{"formula": "SmCoC2", "sg": "Amm2", "xc": "DFT-r2SCAN", "mean interband ε2 from 800 to 2500 nm": 17}
{"formula": "monoclinic SrFeO2Br", "sg": "C2/m", "xc": "r2SCAN+U", "field gradient Vzz (Br) [×10²¹ V/m²]": -3.92, "field gradient's asymmetry (Br)": 0.55, "quadrupole coupling size (Br) [MHz]": 29.3, "highest NQR line (Br) [MHz]": 15.4}